With GGA-PBE, we obtain for InGaAs2 (indium gallium arsenide) (P3m1) a cell volume of 106.8 Å³, a number of formula units Z of 1 and a volume per atom of 26.70 Å³.
Calculations on CaAlSi (calcium aluminum silicide) (I41md) with r²SCAN yield a volume of the unit cell of 264.2 Å³, a number of formula units Z of 4 and a volume per atom of 22.02 Å³.
Calculations on Na2LiInP2 (P-4m2) with MS2 yield a unit cell volume of 122.1 Å³ and a number of atoms in the cell of 6.
Calculations on the Y-Ag compound YAg2 (P6/mmm) with MACE-MPA-0 (machine-learned potential) yield a cell volume (3 atoms) of 67.56 Å³.
With SevenNet-l3i5 (machine-learned potential), we obtain for the Ca-Sr compound CaSr3 (Pm-3m) a volume of the conventional unit cell of 205.0 Å³ and a number of formula units Z of 1.
Calculations on Mn3InC (manganese indium carbide) (Pm-3m) with GGA-PBE (remark: doubtful) yield a unit cell volume (5 atoms) of 65.78 Å³.
With r2SCAN+rVV10, we obtain for Sc3Te2S2 (R-3m) a cell volume V (hexagonal axes) of 487.4 Å³, a number of formula units Z of 3 and a volume per atom of 23.21 Å³.
With EAM (force field), we obtain for the Co-Ni-Pd compound CoNiPd (P3m1) a unit cell volume of 37.65 Å³ and a number of formula units Z of 1.
Calculations on Ge3W2O12 (R-3c) with r²SCAN yield a unit-cell volume (hexagonal axes, 102 atoms) of 1600 Å³.
Calculations on KRbAg2O4 (potassium rubidium silver oxide) (Amm2) with GGA-PBEsol yield a volume of the unit cell (16 atoms) of 319.5 Å³.
Calculations on silicon dioxide (I41/amd) with GGA-PBEsol yield a unit cell volume of 103.8 Å³ and a number of atoms in the cell of 12.
With optB88-vdW, we obtain for RbTlHgS2 (rubidium thallium mercury sulfide) (P2/c) a volume of the unit cell of 334.8 Å³ and a number of formula units Z of 2.
With r²SCAN, we obtain for kesterite-type Cu2ZnSiTe4 a unit cell volume of 425.1 Å³ and a number of formula units Z of 2.
With r²SCAN, we obtain for RaInO6I (P312) a volume of the conventional unit cell of 151.3 Å³, a number of formula units Z of 1 and a volume per atom of 16.81 Å³.
Calculations on K4ZnBeO4 (potassium zinc beryllium oxide) (I222) with r²SCAN yield a volume of the conventional unit cell (20 atoms) of 305.4 Å³ and a volume per atom of 15.27 Å³.
Calculations on the Mg-Hf-Rh compound Mg3HfRh8 (P3m1) with GGA-PBEsol yield a unit cell volume of 187.2 Å³, a number of atoms in the cell of 12 and a volume per atom of 15.60 Å³.